Computed values

We ran r²SCAN on Ca2Hf3O8 (C2/m) and found that its unit cell volume is 366.1 Å³ and its number of formula units Z is 2. We ran r2SCAN+rVV10 on Cu3WSe5 (P63/mmc) and found that its unit cell volume (18 atoms) is 420.3 Å³. When TiFeP (P21/m) is calculated with r²SCAN, the unit cell volume (Z = 6) is 225.5 Å³ and the volume per atom is 12.53 Å³. We ran PET-MAD-S 1.6 (machine-learned potential) on NaBiSe2 (R-3m) and found that its unit cell volume (hexagonal axes) is 324.9 Å³ and its number of atoms in the cell is 12. We ran r²SCAN on Na₂PbP₂O₇ (No. 2) and found that its unit cell volume is 316.3 Å³ and its number of atoms in the cell is 24. When rubidium perchlorate (No. 141) is calculated with r²SCAN, the unit cell volume is 392.2 Å³, the number of formula units Z is 4 and the volume per atom is 16.34 Å³. We ran rVV10 on SnPt₃S₈ (No. 10) and found that its unit cell volume is 244.2 Å³, its number of atoms in the cell is 12 and its volume per atom is 20.35 Å³. We ran PBE on CuBe₃ (No. 194) and found that its unit cell volume is 71.28 Å³, its number of atoms in the cell is 8 and its volume per atom is 8.910 Å³. When In3AlAs2PSb (Amm2) is calculated with LDA, the unit cell volume is 435.7 Å³ and the number of atoms in the cell is 16. When SrMgIn₂Al (No. 119) is calculated with r²SCAN, the unit cell volume (10 atoms) is 262.8 Å³. We ran PBE on GdFeGa₂ (No. 65) and found that its unit cell volume (16 atoms) is 305.3 Å³. When Y2CoCrO6 (R-3) is calculated with PBEsol, the unit cell volume (hexagonal axes) is 308.5 Å³ and the number of formula units Z is 3. When Al4PSb2As (Pmm2) is calculated with r²SCAN, the unit cell volume is 202.9 Å³ and the number of formula units Z is 1. We ran r²SCAN on TiNb₂B (No. 63) and found that its unit cell volume (Z = 4) is 229.0 Å³. We ran r²SCAN on CuV₂O₄ (No. 12) and found that its unit cell volume is 297.6 Å³ and its number of atoms in the cell is 28. When Li₂CdGeSe₄ (No. 111) is calculated with HSEsol, the unit cell volume (Z = 1) is 192.6 Å³. We ran MACE-MPA-0+D3(BJ) (machine-learned potential) on CuNbS₃ (No. 161) and found that its unit cell volume (hexagonal axes) is 533.5 Å³, its number of formula units Z is 6 and its volume per atom is 17.78 Å³. We ran r²SCAN on Ga₂Al₃O₈ (No. 12) and found that its unit cell volume (Z = 2) is 253.0 Å³. When InSb₃S₃Te₃ (No. 6) is calculated with rev-vdW-DF2, the unit cell volume (Z = 1) is 285.2 Å³. We ran r2SCAN+rVV10 on vacancy-ordered double perovskite dipotassium hexachloropalladate (No. 225) and found that its unit cell volume is 891.0 Å³ and its number of formula units Z is 4. We ran PBEsol on Mo₃Ir (No. 223) and found that its unit cell volume (Z = 2) is 120.6 Å³. We ran PBEsol+SOC on Nb₂Ga (No. 139) and found that its unit cell volume (6 atoms) is 100.4 Å³. When NaBaCr₂F₉ (No. 14) is calculated with r2SCAN+U, the unit cell volume (52 atoms) is 682.8 Å³ and the volume per atom is 13.13 Å³. We ran MACE-MPA-0 (machine-learned potential) on CaPdP (P63/mmc) and found that its unit cell volume is 120.1 Å³ and its number of atoms in the cell is 6. We ran MACE-MPA-0 (machine-learned potential) on Au₅Zn₃ (No. 123) and found that its unit cell volume (8 atoms) is 133.6 Å³ and its volume per atom is 16.70 Å³. We ran r²SCAN on AuInPd₂ (No. 99) and found that its unit cell volume is 68.08 Å³, its number of formula units Z is 1 and its volume per atom is 17.02 Å³. When Sr₂HfPbO₆ (No. 87) is calculated with SevenNet-0 (machine-learned potential), the unit cell volume (20 atoms) is 291.9 Å³ and the volume per atom is 14.59 Å³. We ran r2SCAN+SOC on Zr2NbAu (P4/mmm) and found that its unit cell volume is 79.61 Å³ and its number of atoms in the cell is 4. When Co₂PdGeSi₂ (No. 123) is calculated with r²SCAN, the unit cell volume (Z = 1) is 73.71 Å³. We ran PBE on IrO2 (P42/mnm) and found that its unit cell volume is 64.90 Å³ and its number of formula units Z is 2. We ran PET-OMAD-S (machine-learned potential) on SnGeS2 (R-3m) and found that its unit cell volume (hexagonal axes) is 509.0 Å³, its number of atoms in the cell is 24 and its volume per atom is 21.21 Å³. We ran HSE06+D3 on Ba₄Cu₂MgScO₅Te₂F (No. 129) and found that its unit cell volume is 576.3 Å³ and its number of atoms in the cell is 32.